{"formula": "Ag₃CuF₆", "sg": "P1̄, no. 2", "xc": "r2SCAN+U", "unit cell volume (20 atoms) [Å³]": 265.8, "volume per atom [Å³]": 13.29}